{"formula": "NaScS2", "sg": "P63/mmc, No. 194", "case": "carriers: holes", "xc": "PBEsol, with the gap widened to HSE06's", "high-frequency dielectric constant with the band gap corrected to the HSE06 value": 5.3, "total (electronic + ionic) dielectric constant with the gap shifted to that of HSE06": 16.3}